{"compound": "MoTiNb2S8", "space_group": "Pm", "method": "PBEsol", "unit cell volume [Å³]": 216.2, "number of atoms in the cell": 12}
{"compound": "Ta2N", "space_group": "P-31m", "method": "PBE", "unit cell volume (9 atoms) [Å³]": 121.4, "volume per atom [Å³]": 13.49}
{"compound": "RhCo4", "space_group": "I4/m", "method": "PET-OMat-S (machine-learned potential)", "unit cell volume [Å³]": 116.6, "number of formula units Z": 2, "volume per atom [Å³]": 11.66}
{"compound": "VBiSe4", "space_group": "Cmcm", "method": "PBEsol", "unit cell volume [Å³]": 682.0, "number of atoms in the cell": 24}
{"compound": "NaSmO2", "space_group": "R-3m", "method": "MACE-MPA-0 (machine-learned potential)", "unit cell volume (hexagonal axes, Z = 3) [Å³]": 223.2}
{"compound": "ZrHfLaKO6", "space_group": "I-4", "method": "r²SCAN", "unit cell volume [Å³]": 274.0, "number of formula units Z": 2}
{"compound": "Cs2BaSrTe2F2", "space_group": "P4mm", "method": "r²SCAN", "unit cell volume [Å³]": 265.7, "number of atoms in the cell": 8, "volume per atom [Å³]": 33.21}
{"compound": "CdHg4S3Se2", "space_group": "R3m", "method": "r²SCAN", "unit cell volume (hexagonal axes, 30 atoms) [Å³]": 661.7}
{"compound": "ZnGeO3 ilmenite", "method": "r²SCAN", "unit cell volume (hexagonal axes, Z = 6) [Å³]": 297.3, "volume per atom [Å³]": 9.911}
{"compound": "SnZnCa", "space_group": "P4/nmm", "method": "SCAN+rVV10", "unit cell volume [Å³]": 144.4, "number of atoms in the cell": 6}
{"compound": "FeCo2Si", "space_group": "Fm-3m", "method": "r²SCAN+D3", "unit cell volume (Z = 4) [Å³]": 173.3}
{"compound": "In2Sb4Se4Te5", "space_group": "Cm", "method": "r²SCAN+D3(BJ)-ATM", "unit cell volume (Z = 2) [Å³]": 905.9}
{"compound": "Au4PdSc", "space_group": "C2/m", "method": "LDA", "unit cell volume [Å³]": 196.8, "number of atoms in the cell": 12}
{"compound": "Ti3S4", "space_group": "P63/m", "method": "PET-MAD-S 1.6 (machine-learned potential)", "unit cell volume [Å³]": 263.9, "number of formula units Z": 2}
{"compound": "CoAg", "space_group": "Pmma", "method": "PBE", "unit cell volume (Z = 2) [Å³]": 58.45}
{"compound": "hexagonal perovskite Ir2ZnBa3O9", "method": "r²SCAN", "unit cell volume (Z = 2) [Å³]": 409.2}
{"compound": "BeGe2B2O8", "space_group": "I41/acd", "method": "r²SCAN", "unit cell volume (Z = 8) [Å³]": 805.0}
{"compound": "Ga3Ca4Si5", "space_group": "P-6m2", "method": "r²SCAN", "unit cell volume [Å³]": 252.7, "number of atoms in the cell": 12}
{"compound": "SnZnAu2Mg", "space_group": "P3m1", "method": "PET-MAD-S 1.6 (machine-learned potential)", "unit cell volume (Z = 1) [Å³]": 99.28}
{"compound": "K2GeMoN4", "space_group": "I-4", "method": "HSE06", "unit cell volume [Å³]": 265.5, "number of formula units Z": 2}
{"compound": "VFe3B4", "space_group": "P21/m", "method": "r²SCAN", "unit cell volume (16 atoms) [Å³]": 134.4, "volume per atom [Å³]": 8.400}
{"compound": "MgCd2ZnS4", "space_group": "Cm", "method": "PBEsol", "unit cell volume [Å³]": 365.1, "number of formula units Z": 2}
{"compound": "Pd", "space_group": "Fm-3m", "method": "PBE", "unit cell volume [Å³]": 61.22, "number of atoms in the cell": 4}
{"compound": "Ta2WN3", "space_group": "Amm2", "method": "optB86b-vdW", "unit cell volume (Z = 2) [Å³]": 127.4}
{"compound": "SnZnSb2", "space_group": "P-4m2", "method": "PBEsol", "unit cell volume [Å³]": 103.2, "number of formula units Z": 1}
{"compound": "In2GaP2Sb", "space_group": "Cm", "method": "PET-OMAD-S (machine-learned potential)", "unit cell volume [Å³]": 314.2, "number of atoms in the cell": 12, "volume per atom [Å³]": 26.18}
{"compound": "NbTiSi4", "space_group": "C2/m", "method": "PBEsol", "unit cell volume [Å³]": 343.3, "number of atoms in the cell": 24}
{"compound": "InTe-II", "method": "AM05", "unit cell volume (Z = 4) [Å³]": 237.9}
{"compound": "La6GeTe5", "space_group": "C2/m", "method": "MACE-MPA-0 (machine-learned potential)", "unit cell volume [Å³]": 807.4, "number of atoms in the cell": 24}
{"compound": "InAg6Sr2", "space_group": "P-3m1", "method": "r²SCAN+SOC", "unit cell volume (Z = 1) [Å³]": 208.5, "volume per atom [Å³]": 23.16}
{"compound": "ordered Sn0.2Ge0.8Se", "space_group": "Immm", "method": "PBEsol", "unit cell volume [Å³]": 448.7, "number of atoms in the cell": 20}
{"compound": "AuBiO2", "space_group": "Immm", "method": "r²SCANh", "unit cell volume [Å³]": 284.8, "number of formula units Z": 4}